Computed values

Calculations on Al$_4$Ti$_3$O$_{12}$ [R$\bar{3}$] with TM yield a volume of the conventional unit cell (hexagonal axes, Z = 3) of 537.1 Å³ and a volume per atom of 9.423 Å³. With EAM (force field), we obtain for W$_3$Ag [Cmmm] a volume of the conventional unit cell (Z = 2) of 132.6 Å³. Calculations on Pd$_3$Au$_5$ [Cmmm] with r2SCAN yield a volume of the conventional unit cell of 264.6 Å³, a number of atoms in the cell of 16 and a volume per atom of 16.54 Å³. Calculations on Rb$_2$Cu$_9$S$_6$ [Pmm2] with r2SCAN yield a volume of the conventional unit cell of 316.5 Å³ and a number of formula units Z of 1. Calculations on ordered Ga$_{0.5}$Al$_{0.5}$As [Cm] with r2SCAN yield a volume of the conventional unit cell of 547.6 Å³ and a number of atoms in the cell of 24. With r2SCAN, we obtain for Ca$_2$Rh$_3$Ir$_2$B$_4$ [Fmmm] a volume of the conventional unit cell (Z = 4) of 604.6 Å³ and a volume per atom of 13.74 Å³. With PBEsol, we obtain for BiPt$_3$O$_4$ [Pm$\bar{3}$n] a volume of the conventional unit cell (Z = 2) of 205.4 Å³ and a volume per atom of 12.84 Å³. With HSEsol, we obtain for L12 NbCo$_3$ [Pm$\bar{3}$m] a volume of the conventional unit cell of 44.84 Å³ and a number of atoms in the cell of 4. With r2SCAN, we obtain for SrLuScO$_4$ [Cmc2$_1$] a volume of the conventional unit cell (28 atoms) of 373.0 Å³ and a volume per atom of 13.32 Å³. With PBEsol, we obtain for MnNi6Pt [P4/mmm] (remark: doubtful) a volume of the conventional unit cell (8 atoms) of 89.89 Å³. With PET-MAD-S 1.6 (machine-learned potential), we obtain for L12 PdCu$_3$ a volume of the conventional unit cell (Z = 1) of 49.45 Å³. Calculations on rocksalt vanadium nitride with PBEsol yield a volume of the conventional unit cell of 67.71 Å³, a number of atoms in the cell of 8 and a volume per atom of 8.464 Å³. Calculations on LuSc$_3$N$_2$O$_3$ [Cm] with SevenNet-l3i5 (machine-learned potential) yield a volume of the conventional unit cell (18 atoms) of 235.2 Å³ and a volume per atom of 13.06 Å³. Calculations on Ru$_5$Ni$_2$Si$_2$Ge$_2$ [P3m1] with r2SCAN yield a volume of the conventional unit cell of 148.4 Å³ and a number of formula units Z of 1. With r²SCAN+U, we obtain for Ca$_3$Mn$_2$Ir$_2$O$_{12}$ [P1] a volume of the conventional unit cell of 214.1 Å³, a number of atoms in the cell of 19 and a volume per atom of 11.27 Å³. With PBEsol, we obtain for In$_2$Al$_2$As$_3$Bi [R3m] a volume of the conventional unit cell (hexagonal axes, 24 atoms) of 661.1 Å³ and a volume per atom of 27.55 Å³.